Crystal; Space group; Case; Functional; Result; lab value
CaFeSn2O6; P4_2/nmc, no. 137; at 300 K; r2SCAN+U; "lattice thermal conductivity 4.6 W/(m K); isotopically pure lattice thermal conductivity 4.7 W/(m K); lattice thermal conductivity in 100 nm grains 3.3 W/(m K); lattice thermal diffusivity 1.7 mm²/s; isochoric heat capacity 2.75 MJ/(m³ K); heat capacity weighted anharmonic linewidth percent of frequency 2.4"; -
rock-salt NaCl; Fm-3m, no. 225; at 300 K; r²SCAN; "lattice thermal conductivity 6.3 W/(m K); isotopically pure lattice thermal conductivity 6.4 W/(m K); lattice thermal conductivity in 100 nm grains 4.9 W/(m K); lattice thermal diffusivity 3.5 mm²/s; isochoric heat capacity 1.80 MJ/(m³ K); heat capacity weighted anharmonic linewidth percent of frequency 3.4"; thermal conductivity = 6.5 W/(m K) (halite, 298 K)
Be2Si2As3P; C2; at 600 K; r²SCAN; "lattice thermal conductivity 37 W/(m K); isotopically pure lattice thermal conductivity 37 W/(m K); lattice thermal conductivity in 100 nm grains 13 W/(m K); lattice thermal diffusivity 17 mm²/s; isochoric heat capacity 2.13 MJ/(m³ K); heat capacity weighted anharmonic linewidth percent of frequency 0.76"; -
strontium pyroborate; P2_1/c, no. 14; at 600 K; r²SCAN; "lattice thermal conductivity (a) 1.4 W/(m K); lattice thermal conductivity (b) 1.4 W/(m K); lattice thermal conductivity (c) 1.2 W/(m K)"; -
NiAlS2; I2_12_12_1, no. 24; at 600 K; r²SCAN; "lattice thermal conductivity (a) 2.1 W/(m K); lattice thermal conductivity (b) 1.7 W/(m K); lattice thermal conductivity (c) 1.8 W/(m K)"; -
Te2Se; P6_3mc, no. 186; at 300 K; r2SCAN+rVV10; "lattice thermal conductivity (a) 2.5 W/(m K); lattice thermal conductivity (b) 2.5 W/(m K); lattice thermal conductivity (c) 0.71 W/(m K)"; -
La3AgGeS7; P6_3, no. 173; at 600 K; r²SCAN; "lattice thermal conductivity 1.1 W/(m K); isotopically pure lattice thermal conductivity 1.1 W/(m K); lattice thermal conductivity in 100 nm grains 0.96 W/(m K); lattice thermal diffusivity 0.65 mm²/s; isochoric heat capacity 1.73 MJ/(m³ K); heat capacity weighted anharmonic linewidth percent of frequency 4.2"; -
olivine MgFeSiO4; -; at 600 K; r2SCAN+U; "lattice thermal conductivity (a) 2.1 W/(m K); lattice thermal conductivity (b) 4.5 W/(m K); lattice thermal conductivity (c) 4.3 W/(m K)"; -